Simulation summary

With DFT-r2SCAN, we obtain for Mg3Hg3Se5Te [P3m1] a cell volume of 347.1 Å³ and a number of atoms in the cell of 12.